Computed values

Calculations on the complex formed by a silicon dopant on a hafnium site and hydrogen at an interstitial site in o-hafnia (Pca2_1) with HSE06 yield a metastable transition level above valence band (+1/0) of 4.91 eV, a metastable transition level below conduction band (+1/0) of 1.18 eV, a metastable transition level above valence band (0/-1) of 2.44 eV and a metastable transition level below conduction band (0/-1) of 3.65 eV.